Calculated properties

[HSE06 with spin–orbit coupling] GaN/In0.3125Al0.1875Ga0.5N heterojunction on a (10−10) In0.25Ga0.75N substrate (remark: this method failed a lab check: barrier for holes): valence band offset Ev(GaN) − Ev(In0.3125Al0.1875Ga0.5N) = 0.0140 eV
[r2SCAN meta-GGA] WCoP8 [P-31c]: ΔHf = -0.30 eV atom⁻¹
[r²SCAN+rVV10] Rb2PaUSe6 [Fm-3m]: E_hull = 18 meV per atom, cohesive energy of the solid = 4.58 eV atom⁻¹, ρ_calc = 5.72 g cm⁻³, formation energy with SOC = -1.518 eV atom⁻¹
[r2SCAN meta-GGA] HoAgZrS4 [Imma]: electron effective mass me* along the b direction = 0.35 m_0, electron effective mass along a = 0.38 m_0, electron mass parallel to the c-axis = 0.77 m_0
[r2SCAN meta-GGA] HfNb2AlC2 [P6_3/mmc] (remark: metallic, and in good metals electrons carry most of the heat): B/G = 1.41, longitudinal wave velocity = 6.86 km/s, shear sound velocity = 4.14 km/s, average speed of sound = 4.57 km/s, characteristic Debye temperature Θ = 567 K, minimal lattice thermal conductivity (k_min) = 1.5 W/m-K
[r²SCAN+rVV10] amorphous Ge34Te66 (remark: a learned potential made the glass; this method failed its lab check; its conductivities tend to be low): Allen-Feldman thermal conductivity at 300 K = 0.140 W/m-K, 300 K thermal diffusivity = 0.115 mm²/s
[r2SCAN meta-GGA] FePdOTe [P4/nmm], at 300 K: wavenumber below which modes carry 50% of the heat in a polycrystal with 100 nm grains = 80 1/cm, wavenumber below which modes carry 90% of the heat in a polycrystal with 100 nm grains = 264 1/cm
[r²SCAN+rVV10] C11H14Ag2I3NS2 [P-1]: E_hull = 116 meV per atom, cohesive energy of the solid = 4.32 eV atom⁻¹, ρ_calc = 3.06 g cm⁻³, formation energy with SOC = -0.103 eV atom⁻¹
[r²SCAN+rVV10] Rb2ScNpTe4 [P2/m]: theoretical bandgap energy = 0.67 eV
[r²SCAN with HSE06 band edges] Nb2Ir2GaSb [I-42d], Ga vacancy: zero-phonon line (ZPL) for electron capture at q = +2 = 0.60 eV, structural relaxation energy after a defect of charge +2 captures an electron = 0.08 eV, luminescence peak if a centre of charge +2 captures an electron radiatively = 0.52 eV, FWHM at 300 K of the luminescence from electron capture by a centre of charge +2 = 0.15 eV
[r2SCAN meta-GGA] Au2S [Cmcm]: r²SCAN energy gap without spin-orbit interaction = 0.46 eV
[r2SCAN meta-GGA] Ti2Ni4GaAl [P4/mmm]: electric field gradient asymmetry η at the aluminum nucleus = 0.00, absolute value of the nuclear quadrupole coupling constant of aluminum = 0.182 MHz, highest NQR transition frequency for Al = 0.055 MHz
[r²SCAN and r²SCAN+rVV10] CuZn2AlTe4 [I-42m]: refractive index n⊥ for polarisation normal to c = 2.870, refractive index for light polarized along the c axis = 2.864
[r²SCAN shifted to the HSE06 gap] Tl4PbU3O12 [Im-3m]: refractive index n (λ → ∞) = 2.29, clamped-ion dielectric permittivity ε(∞) = 5.26, real refractive index (589 nm) = 2.38, Abbe coefficient = 19, direct absorption onset at α = 1 μm⁻¹ = 3.79 eV, theoretical optical absorption onset relative to Eg = 0.58 eV
[optB88-vdW] Ru3Ir [P3m1]: average DOS within approximately ±0.4 eV of the Fermi level = 0.830 states/eV per atom
[r²SCAN+rVV10] CuAuGa2Te2Se2(001) [C2]: surface energy γ = 0.64 J m-2
[DFT (PBEsol)] Nb2V3Al [P6_3/mmc] (remark: without LO-TO splitting): highest Γ-point phonon frequency = 421 1/cm
[r2SCAN meta-GGA] KLi4Ag3F12 [Im-3]: K 3p orbital occupancy per atom = 6.0, normalized first moment of the occupied K 3p projected density of states about EF = -10.63 eV, Ag 4d orbital occupancy per atom = 9.0, normalized first moment of the occupied Ag 4d projected density of states about EF = -3.18 eV, F 2p orbital occupancy per atom = 5.6, normalized first moment of the occupied F 2p projected density of states about EF = -3.32 eV
[r2SCAN meta-GGA] Cs2HfBr5I [I4mm], -2% uniaxial strain along [110]: strain energy = 0.566 meV per atom, uniaxial stress σ (positive in tension) = -0.233 GPa
[HSE06 hybrid DFT] Ba4InIr3O12 [C2/m]: maximum absolute local magnetic moment on Ir (atomic-sphere integration) = 0.65 Bohr magnetons, maximum absolute local magnetic moment on O (atomic-sphere integration) = 0.12 Bohr magnetons
[r²SCAN with spin–orbit coupling] YbI2 [P-3m1] (remark: The undoped crystal's own electrons and holes change the coefficient by 10 μV/K or more up to 10¹⁹ per cm³ at 300 K, up to 10²¹ at 600 K and up to 10²¹ at 900 K, and the second set's often at heavier doping and lower temperature too. Those values, of which some even have their sign reversed, hang on the gap, and on giving electrons and holes the same relaxation time. r2SCAN usually makes a gap too narrow. HSE06 gives these bands a gap of 2.43 eV; The holes are so heavy that they may hop rather than move in bands, which the calculation assumes): Seebeck coefficient S of the undoped material at 300 K = -622 μV K⁻¹, Seebeck coefficient S of the undoped material at 600 K = -328 μV K⁻¹, Seebeck coefficient S of the undoped material at 900 K = -243 μV K⁻¹
[HSE06 hybrid DFT] Zr2N2Se [P6_3/mmc]: cell volume per atom = 15.1 Å^3/atom
[r2SCAN meta-GGA] V2CGe [P63/mmc]: ρ(300 K) = 29.5 μΩ cm [experiment: resistivity = 36 μΩ cm (300 K)]
[DFT-LDA] SrAgO2 [C2/m], (110) surface, 20.0 Å film (remark: doubtful: it includes the strain energy of another functional's geometry): surface energy γ = 1.47 J m-2